{"compound": "monoclinic Ce₄B₄I₅", "space_group": "C2/m", "method": "r2SCAN+rVV10", "distance to the convex hull [meV/atom]": 0.0, "cohesive energy (E_coh) [eV per atom]": 5.04, "density [g/cm3]": 5.18, "ΔEf with SOC [eV per atom]": -1.193}
{"compound": "orthorhombic CaLaCu₂", "space_group": "Amm2", "method": "r2SCAN meta-GGA", "compression modulus [GPa]": 44}
{"compound": "Ba4PtTi2O10", "space_group": "Cmce", "system": "Pt vacancy, in the growth that favours it most", "method": "r2SCAN with HSE06 band edges", "remark": "further charges may be stable", "defect formation energy E^f for a mid-gap Fermi level [eV]": 0.82}
{"compound": "Cs3TiTe3", "space_group": "C2/m", "method": "r2SCAN+rVV10", "electron effective mass mn* (density of states) [m_0]": 1.1, "conduction band effective density of states Nc at 300 K [cm⁻³]": 3e+19, "E(next same-spin CB) − E(lowest CB) [eV]": 0.08, "mh* [m_0]": 30, "mdh* [m_0]": 13, "valence band effective density of states Nv at 300 K [cm⁻³]": 1.1e+21}
{"compound": "monoclinic Na₂CrF₄", "space_group": "P2₁/c", "method": "r2SCAN+U shifted to the HSE06 gap", "refractive index along the b axis at 589 nm": 1.44, "index of refraction at 589 nm for light polarized 26° from the c-axis": 1.44, "RI at 589 nm (vibration direction 23° from a)": 1.47}
{"compound": "monoclinic PbRuF₅", "space_group": "C2/c", "method": "r2SCAN meta-GGA", "electron m* (∥ b) [m_0]": 36}
{"compound": "orthorhombic MnSbS₂Cl(010)", "space_group": "Pnma", "system": "3.8 Å thick layer", "method": "sX-LDA", "remark": "not the ground state", "maximum site-projected spin moment [μ_B]": 4.696}
{"compound": "Fe(110) on Ga2O3(100) (β-gallia structure)", "method": "r2SCAN+rVV10", "remark": "this method failed a lab check: a work of adhesion's change between two substrates", "work of separation [J/m^2]": 1.19, "Wad (capped at 2γ_metal) [J/m^2]": 1.19, "contact angle θ [°]": 125}
{"compound": "tetragonal MgPt₅P", "space_group": "P4/mmm", "method": "r2SCAN meta-GGA", "resistivity ρa at T = 300 K [μΩ cm]": 15, "c-axis resistivity at 300 K [μΩ cm]": 15}
{"compound": "rhombohedral Na₄GaRh₃S₈", "space_group": "R3̄m", "method": "r2SCAN + SOC", "magnitude of the valence-band spin splitting [meV]": 0.00, "spin-splitting parameter α of the valence band [eV Å]": 0.00, "CB spin splitting [meV]": 0.00, "coefficient α of the linear-in-k spin splitting in the conduction band [eV Å]": 0.00}
{"compound": "trigonal MgAu₂ZnAl", "space_group": "P3m1", "method": "PET-MAD-S 1.6 (machine-learned potential)", "frequency of the lowest Γ-point optical mode (negative values denote imaginary frequencies) [cm⁻¹]": 70.42}
{"compound": "rhombohedral La₃Mg₂Al₇", "space_group": "R3̄m", "method": "r2SCAN meta-GGA", "product of resistivity and electron mean free path along the least favourable axis [×10⁻¹⁶ Ω m²]": 29.1}
{"compound": "monoclinic ZrCr₂MnO₈", "space_group": "Cm", "system": "in the TiCr₂MnO₈ lattice", "method": "HSE03", "maximum site-projected spin moment [μ_B]": 2.548}
{"compound": "hexagonal TbCo₆Ge₆", "space_group": "P6/mmm", "method": "r2SCAN meta-GGA", "small-sphere absorption in water over the 400–700 nm range [μm²/μm³]": 12, "small-sphere absorption in water over the 700–1350 nm range [μm²/μm³]": 4.7}
{"compound": "monoclinic NaHg₂InS₄", "space_group": "Cm", "system": "in the AgHg₂InS₄ lattice", "method": "DFT (PBEsol)", "strong-absorption onset (α = 10 μm⁻¹) [eV]": 2.072, "reflectivity R(λ = 589 nm) [%]": 23.92, "RI at 589 nm": 2.820, "k at 589 nm": 0.484, "RI at 193 nm": 2.156, "k at 193 nm": 1.583}
{"compound": "Ag2S", "space_group": "P212121", "experiment": "Ag2S (α): formation enthalpy -33 kJ/mol (298.15 K)", "method": "r2SCAN+D4", "remark": "doubtful: it includes the strain energy of another functional's geometry", "formation energy per atom [eV per atom]": -0.15}